Simulation summary

Formula & Symmetry & Theory & DOS at the Fermi level [per eV per atom] \\
\hline
Y$_4$Ga$_2$S & C2/m & r2SCAN meta-GGA & 0.46 \\
Rh$_4$InSb$_3$ & Pm & r2SCAN meta-GGA & 0.19 \\
MgCu$_6$Zn$_6$ & Immm & r2SCAN meta-GGA & 0.27 \\
WBe$_{12}$ & I4/mmm & r2SCAN meta-GGA & 0.092 \\
MgIrSn & Pnma & r2SCAN meta-GGA & 0.35 \\
La6RhAl2 & P-62m & r2SCAN meta-GGA & 1.19 \\
La$_2$Ni$_2$Ge$_2$C & C2/m & r2SCAN meta-GGA & 0.61 \\
Sr$_2$Pt$_3$AuIn$_4$ & P-4m2 & r2SCAN meta-GGA & 0.44 \\
Lu$_5$Re$_2$C$_7$ & Cmmm & r2SCAN meta-GGA & 0.19 \\
Zr5ZnGe3 & P63/mcm & r2SCAN meta-GGA & 0.64 \\
Sc$_4$NiAl & F-43m & r2SCAN meta-GGA & 0.82 \\
Ta$_2$Ru$_5$B$_2$P & P4/mbm & r2SCAN meta-GGA & 0.23 \\
CaY$_3$Si$_8$ & P-4m2 & r2SCAN meta-GGA & 0.35 \\
LaGaAl & Pnma & r2SCAN meta-GGA & 0.54 \\
Co$_2$ZnIn$_5$ & P4$_2$/m & r2SCAN meta-GGA & 0.095 \\
Pt2CuZn4 & P21/c & r2SCAN meta-GGA & 0.25 \\
YHf3Ir2 & Pmc21 & r2SCAN meta-GGA & 0.80 \\
LaMg$_2$Bi$_2$ & P-3m1 & r2SCAN+rVV10 & 0.50 \\
LaNi$_2$GaGe & P4/nmm & r2SCAN meta-GGA & 0.80 \\
Sc$_2$MnIn & P4/mmm & r2SCAN meta-GGA & 0.82 \\
Ti$_4$Ni$_2$Pd$_3$ & C2/m & r2SCAN meta-GGA & 0.89 \\
La$_2$Sc$_4$Si$_3$O$_2$ & I4/mmm & r2SCAN meta-GGA & 0.33 \\
Y$_{17}$Mg$_{11}$Pt$_8$ & Pmmm & r2SCAN meta-GGA & 0.73 \\
Mn$_3$Pd$_{12}$Pt & P4/mmm & r2SCAN meta-GGA & 0.87 \\
Ba$_3$In$_2$Sn$_7$ & R-3m & r2SCAN meta-GGA & 0.41 \\
TiTaN & P3m1 & r2SCAN meta-GGA & 0.26 \\
monoclinic Cu2CeBa2Te5 & C2/m & r2SCAN+rVV10 & 0.72 \\
Rh$_8$Pt & I4/mmm & r2SCAN meta-GGA & 1.32 \\
Sc4RuCu & P4/mmm & r2SCAN meta-GGA & 0.58 \\
rock-salt TmAs & Fm-3m & r2SCAN meta-GGA & 0.080 \\
MnPt12In3 & P4/mmm & r2SCAN meta-GGA & 0.86 \\
CuNiS$_2$ & Pmn2$_1$ & r2SCAN meta-GGA & 0.37 \\